Crystal & Space group & Functional & Remark & Result \\
\hline
Y3Hf5Si5 & #127 & r²SCAN & - & total spin moment per formula unit 0.00 μB \\
Mg23OsMo8O48 & #146 & HSE & - & total magnetic moment per formula unit 0.00 μB \\
HNiOCl & #186 & DFT-LDA & another spin order may be lower & total spin moment 2.0 μB/formula unit \\
K3BiO4 & #2 & GGA-PBE & - & total spin moment per formula unit 0.00 μB \\
Rb2InBr5 & #107 & HSEsol & - & magnetic moment 0.00 μB per formula unit \\
double perovskite Ba2GdSbO6 & - & GGA-PBE & other calculations of this phase find no net moment & net magnetic moment per formula unit 7.0 μB \\
EuAu3(CN)6·3H2O & #193 & r2SCAN+rVV10 & - & magnetic moment 6.26 μB per formula unit \\
LiAlSiS4 & #82 & HSE & - & magnetic moment per formula unit 0.00 μB \\
WSbI & #186 & r2SCAN+rVV10 & - & magnetic moment 0.00 μB/formula unit \\
C15 TaCo2 & - & GGA-PBE & - & total magnetic moment 0.68 μB/formula unit \\
Mn6Pt2PdNi & #99 & N12 & doubtful; another spin order may be lower & magnetic moment 17.19 μB per formula unit \\
AuMnC2O6 & #148 & PW91 & another spin order may be lower & total magnetic moment per formula unit 4.01 μB \\
TiP3O9 & Cc & r2SCAN+U & - & total magnetic moment per formula unit 1.00 μB \\
LaSm2Co & Pnma & r²SCAN & 4f moments left out & net moment 0.30 μB per formula unit \\
Tb2RuPt & #123 & r2SCAN+rVV10 & 4f moments left out & total spin moment 0.00 μB per formula unit \\
Ni3ZrO5 & #29 & r2SCAN+U & - & net moment 0.00 μB per formula unit \\
CdNi2Br6 & P-31m & DD-r2SCANH & another spin order may be lower & net magnetic moment 4.00 μB per formula unit \\
CaSiH6 & #148 & GGA-PBE & - & net magnetic moment per formula unit 0.00 μB \\
CuSi2P3 & #36 & r²SCAN & - & magnetic moment per formula unit 0.00 μB \\
D024 TiNi3 & - & GGA-PBEsol & - & total spin moment 0.00 μB per formula unit \\
Pt2NiCu & #187 & r²SCAN & another spin order may be lower & magnetic moment per formula unit 1.11 μB \\
Fe3CoPtNi & #99 & GGA-PBEsol & another spin order may be lower & net magnetic moment 11.05 μB/formula unit \\
KCd2InSn & #129 & r²SCAN & - & total magnetic moment per formula unit 0.00 μB \\
A-site-ordered perovskite CaCu3Mn4O12 & - & r²SCAN & - & net magnetic moment 9.0 μB/formula unit \\